Simulation summary

| Compound | Symmetry | Case | Theory | Result |
|---|---|---|---|---|
| BaAg$_3$Sn | I4mm | (100) slab, 5.0 Å thick layer | r2SCAN | nearest-neighbor distance averaged over all atoms 2.847 angstrom; extent of the slab's atomic coordinates along the surface normal 2.703 angstrom; smallest interatomic separation 2.677 angstrom |
| CsCuSe | Cmcm | uniaxial strain ∥ [100]: +2.4%, transverse dimensions constant | r2SCAN | nearest-neighbor distance averaged over all atoms 2.738 angstrom; distance from selenium to the closest atom in its first coordination shell 2.270 angstrom; first-shell Se bond distance (max.) 2.270 angstrom |
| Co2Ni3 | Immm | on the lattice of Rh2Ni3 | PBEsol | nearest-neighbor distance averaged over all atoms 2.521 angstrom; ⟨d⟩ from the Co site to its 12 NNs 2.547 angstrom |
| La$_6$GeTe$_3$S$_2$ | C2/m | (010) slab, 12.9 Å thick layer | r2SCAN | nearest-neighbor distance averaged over all atoms 3.007 angstrom; extent of the slab's atomic coordinates along the surface normal 11.33 angstrom; smallest interatomic separation 2.898 angstrom |
| CeNi$_2$Ge$_2$ | I4/mmm | (100) slab, 6.1 Å thick layer | PBEsol | nearest-neighbor distance averaged over all atoms 2.436 angstrom; extent of the slab's atomic coordinates along the surface normal 4.319 angstrom; smallest interatomic separation 2.248 angstrom |